Calculated properties

monoclinic C6H8Cl2N2Ni (space group P2/c, monoclinic)
functional: r2SCAN+rVV10
crystal density: 1.940 g/cc
average distance from each atom to its closest neighbor: 1.256 Å
a-axis lattice constant: 6.806 Å
unit-cell parameter b: 10.19 Å
c: 6.651 Å
cell angle beta (conventional cell): 118.1 °

orthorhombic CaYCuTeSe2 (space group Cmcm, orthorhombic), Te vacancy
functional: r2SCAN+rVV10 with HSE06 band edges
remark: further charges may be stable
ZPL of the conduction-band-to-defect transition (initial charge state +2): 0.91 eV
E_rel (e⁻ capture at q = +2): 0.45 eV
average vibrational quantum for electron capture by a centre of charge +2: 14 meV
lower limit of the Huang-Rhys parameter for electron capture at q = +2: 31.3
classical CC-diagram barrier to nonradiative electron trapping by a defect of charge +2: 0.12 eV
luminescence peak if a centre of charge +2 captures an electron radiatively: 0.46 eV